Computed values

When Pd₅PtMn₂ in P4/mmm is calculated with DFT-PBEsol, the unit cell volume is 114.4 Å³, the number of formula units Z is 1 and the volume per atom is 14.29 Å³. We ran revTPSS on ZrSc2Al9 in P-3m1 and found that its unit cell volume is 203.3 Å³, its number of atoms in the cell is 12 and its volume per atom is 16.94 Å³. We ran DFT (r2SCAN) on GaAcO₃ in Pm3̄m and found that its unit cell volume (Z = 1) is 61.35 Å³ and its volume per atom is 12.27 Å³. We ran DFT (r2SCAN) on TcV₂ in P3̄m1 and found that its unit cell volume (Z = 2) is 80.40 Å³.